Calculated properties

PBEsol+D3(BJ) gives Ba₂SiTe₄ [P2₁/m, #11] (remark: doubtful: it includes the strain energy of another functional's geometry) a formation energy of -1.02 eV per atom.